BaNi2P8 (I4/mmm) was studied in r2SCAN, where its maximum zone-center phonon frequency without the nonanalytic correction equals 532 cm⁻¹ and its minimum optical vibrational frequency equals -10 cm⁻¹.

Within r2SCAN, NaIn4 (I4/mmm) is found to have a maximum zone-center phonon frequency without the nonanalytic correction of 178 cm⁻¹, a minimum optical vibrational frequency of 28 cm⁻¹ and a Na vibrational wavenumber (in phase with its own images) of 74 cm⁻¹.